When TlCrO3 (Pnma) is calculated with r²SCAN+SOC, the Cr orbital magnetic moment (spin quantization axis along b) is -0.025 Bohr magnetons and the chromium orbital moment m$_{orb}$ for S ∥ c is -0.026 Bohr magnetons.
When orthorhombic Cl$_8$LiNa$_4$V (Cmmm, No. 65) is calculated with r²SCAN+SOC, the local orbital moment on V for spin quantisation along the a axis is -0.037 Bohr magnetons and the vanadium orbital moment m$_{orb}$ for S ∥ c is -0.038 Bohr magnetons.
We ran r²SCAN+SOC on hexagonal Mo$_2$Ni$_3$Si (P6$_3$/mmc, No. 194) and found that its local orbital moment on Mo for spin quantisation along the a axis is -0.004 Bohr magnetons.
When Rb5CoO2Se (P4/mmm) is calculated with r²SCAN+SOC, the local orbital moment on Co for spin quantisation along the a axis is 0.066 Bohr magnetons.